DFT results

* U2Ru3Si5 in C2/c, #15: DFT (r2SCAN) Fermi-level DOS projected onto U 6d orbitals (per eV per U atom) 0.31, Fermi-level DOS projected onto U 5f orbitals (per eV per U atom) 1.46, Fermi-level DOS projected onto Ru 4d orbitals (per eV per Ru atom) 0.36, Fermi-level DOS projected onto Si 3p orbitals (per eV per Si atom) 0.13
* BaPdZn6 in P4/mmm: DFT (r2SCAN) Fermi-level DOS projected onto Ba 5d orbitals (per eV per Ba atom) 0.97, Fermi-level DOS projected onto Pd 4d orbitals (per eV per Pd atom) 0.13, Fermi-level DOS projected onto Zn 3d orbitals (per eV per Zn atom) 0.006